formula & symmetry & case & functional & longest distance from V to its first shell of neighbours [Å] & mean transverse strain [%] \\
\hline
monoclinic VSn₂Se₆ & C2/m & uniaxial [010] strain of +2% & r2SCAN+D3(BJ) & 2.577 & -0.677 \\